NbNiTeSe (Pmna) was studied in r2SCAN+rVV10, where its DOS(EF) (with SOC) equals 0.43 per eV per atom.
Within r2SCAN meta-GGA, La2Ni3InSn4 (P-4m2) is found to have a DOS(EF) (with SOC) of 0.43 per eV per atom.
LaMn2Ir3 (P6/mmm) was studied in r2SCAN meta-GGA, where its DOS(EF) (with SOC) equals 0.52 per eV per atom and its atomisation energy per atom including spin-orbit effects equals 5.46 eV per atom.
Ti6SnBi (Pm-3) was studied in r2SCAN meta-GGA, where its DOS(EF) (with SOC) equals 0.96 per eV per atom.
Within r2SCAN meta-GGA, NiSn2 (Fm-3m) is found to have a DOS(EF) (with SOC) of 0.37 per eV per atom.
Within r2SCAN meta-GGA, FePt8Cu2 (C2/m) is found to have a DOS(EF) (with SOC) of 0.78 per eV per atom and an atomisation energy per atom including spin-orbit effects of 5.03 eV per atom.
SrGa2Sn4 (Cmmm) was studied in r2SCAN meta-GGA, where its DOS(EF) (with SOC) equals 0.39 per eV per atom.
EuRuTeO6 (P-31c) was studied in r2SCAN meta-GGA, where its DOS(EF) (with SOC) equals 0.53 per eV per atom.
stannite Cu2HgGeTe4 (I-42m) was studied in r2SCAN+rVV10, where its DOS(EF) (with SOC) equals 0.03 per eV per atom.
Sc4Rh2Pt3 (C2/m) was studied in r2SCAN meta-GGA, where its DOS(EF) (with SOC) equals 0.41 per eV per atom and its atomisation energy per atom including spin-orbit effects equals 5.74 eV per atom.
Within r2SCAN meta-GGA, Hf4MoIr3 (I4/mmm) is found to have a DOS(EF) (with SOC) of 0.35 per eV per atom.
LaRhPtGa2 (P4/nmm) was studied in r2SCAN meta-GGA, where its DOS(EF) (with SOC) equals 0.75 per eV per atom.
Ce2PuZrN4 (P2/m) was studied in r2SCAN meta-GGA, where its DOS(EF) (with SOC) equals 0.65 per eV per atom.
Y3Os4Si12 (Cmce) was studied in r2SCAN meta-GGA, where its DOS(EF) (with SOC) equals 0.20 per eV per atom and its atomisation energy per atom including spin-orbit effects equals 5.80 eV per atom.
Pd8AuBi2 (C2/m) was studied in r2SCAN meta-GGA, where its DOS(EF) (with SOC) equals 0.43 per eV per atom.
YHf3 (P6_3/mmc) was studied in r2SCAN meta-GGA, where its DOS(EF) (with SOC) equals 0.72 per eV per atom and its atomisation energy per atom including spin-orbit effects equals 5.42 eV per atom.
Within r2SCAN meta-GGA, La2Ir5AlB2 (P4/mbm) is found to have a DOS(EF) (with SOC) of 0.27 per eV per atom and an atomisation energy per atom including spin-orbit effects of 6.17 eV per atom.
Within r2SCAN meta-GGA, Au2ZnAl2 (Pmmn) is found to have a DOS(EF) (with SOC) of 0.25 per eV per atom.
Within r2SCAN+rVV10, Sb2SiTe4 (R-3m) is found to have a DOS(EF) (with SOC) of 0.003 per eV per atom.
Within r2SCAN meta-GGA, Ca2Au6Sn3 (P-62m) is found to have a DOS(EF) (with SOC) of 0.35 per eV per atom.
Within r2SCAN meta-GGA, PdAu2Zn4 (Cmmm) is found to have a DOS(EF) (with SOC) of 0.31 per eV per atom.
NbIr5Ga4 (P4/mmm) was studied in r2SCAN meta-GGA, where its DOS(EF) (with SOC) equals 0.24 per eV per atom.
Within r2SCAN meta-GGA, Ti2VIr3 (Pmmm) is found to have a DOS(EF) (with SOC) of 0.84 per eV per atom and an atomisation energy per atom including spin-orbit effects of 6.30 eV per atom.
Within r2SCAN meta-GGA, W4FeIr5 (P4/mmm) is found to have a DOS(EF) (with SOC) of 0.45 per eV per atom and an atomisation energy per atom including spin-orbit effects of 6.95 eV per atom.